DFT results

1. Rh3Co2Sn2P in Pbam, orthorhombic: DFT (PBE) volume of the unit cell 236.2 Å³, number of formula units Z 2, volume per atom 14.76 Å³
2. 1T-tantalum ditelluride in P-3m1, trigonal: vdW-DF2 cell volume 95.09 Å³, number of formula units Z 1